Calculated properties

We ran rVV10 on HfSSe (P63mc) (remark: without LO-TO splitting) and found that its highest phonon wavenumber at q = 0 (without LO–TO splitting) is 299 cm⁻¹.

When Cu₄Au (C2/m) is calculated with r²SCAN (remark: metallic, and in good metals electrons carry most of the heat), the ratio of bulk modulus to shear modulus is 3.70, the longitudinal speed of sound is 4.29 km s⁻¹, the S-wave velocity VS is 1.91 km s⁻¹, the Debye-averaged speed of sound is 2.16 km s⁻¹, the TD is 275 K and the theoretical minimum κL is 0.83 W/(m·K).